Q: What does DFT-r2SCAN give for ScZr2Pd3 in P4/mmm?
A: The wavelength at the reflectance minimum is 410 nm and the reflectance at the dip minimum is 25 %.

Task: estimate the DFT-r2SCAN result for ThAsSe in P4/nmm.
Answer: wavelength at the reflectance minimum 570 nm and reflectance at the dip minimum 24 %

Task: estimate the r²SCAN+rVV10 result for CaLa2YAs4 in P2/m.
Answer: wavelength at the reflectance minimum 420 nm and reflectance at the dip minimum 25 %

Q: What does DFT-r2SCAN give for NbMnRuZn in F-43m?
A: The wavelength at the reflectance minimum is 520 nm and the reflectance at the dip minimum is 54 %.

Task: estimate the DFT-r2SCAN result for Ca2Au6Si in Fm-3m.
Answer: wavelength at the reflectance minimum 540 nm and reflectance at the dip minimum 65 %

Task: estimate the DFT-r2SCAN result for Ta3Nb3Rh2 in R32.
Answer: wavelength at the reflectance minimum 600 nm and reflectance at the dip minimum 63 %

Task: estimate the DFT-r2SCAN result for BaMgAg4Zn2 in R-3m.
Answer: wavelength at the reflectance minimum 460 nm and reflectance at the dip minimum 54 %

Task: estimate the DFT-r2SCAN result for CaPtBi in P6_3mc.
Answer: wavelength at the reflectance minimum 600 nm and reflectance at the dip minimum 34 %